Simulation summary

* orthorhombic ScNi [Cmcm, No. 63]: DFT-r2SCAN (remark: metallic, and in good metals electrons carry most of the heat) B/G 3.37, P-wave velocity V_P 5.17 km/s, shear-wave speed c_s 2.39 km/s, Debye sound velocity v_D 2.69 km/s, Debye temperature θ_D 315 K, minimum lattice thermal conductivity 0.86 W/m-K
* MnB4O7 [Cmcm], (100) surface, ending in O over B: r2SCAN+U shift of the outer O atoms toward the vacuum, relative to the slab midplane 0.05 Å
* Y2W2Ge2C [C2/m]: DFT-r2SCAN electric field gradient V_zz at Y 2.57 ×10²¹ V/m², EFG asymmetry parameter η at the Y site 0.11, electric field gradient V_zz at W -30.9 ×10²¹ V/m², EFG asymmetry parameter η at the W site 0.02, electric field gradient V_zz at Ge 8.79 ×10²¹ V/m², EFG asymmetry parameter η at the Ge site 0.48
* monoclinic YCuSe2 [P2/m, No. 10]: DFT-PBEsol theoretical VBM–CBM gap 0.52 eV